r2SCAN predicts that Ca3Pt3Ga (Cmcm) has a mean Bader charge on calcium atoms of 1.38 e, a mean Bader charge on platinum atoms of -1.46 e and a mean Bader charge on gallium atoms of 0.24 e.
r2SCAN gives Dy4Si2O7S3 (I41/amd) a mean Bader charge on dysprosium atoms of 2.15 e, a mean Bader charge on silicon atoms of 3.32 e, a mean Bader charge on oxygen atoms of -1.61 e and a mean Bader charge on sulfur atoms of -1.32 e.
r2SCAN gives Pt2AgAu (R-3m) a mean Bader charge on platinum atoms of -0.15 e, a mean Bader charge on silver atoms of 0.23 e and a mean Bader charge on gold atoms of 0.06 e.
r2SCAN predicts that gamma-Au5Zn8 (I-43m) has a mean Bader charge on gold atoms of -0.68 e and a mean Bader charge on zinc atoms of 0.42 e.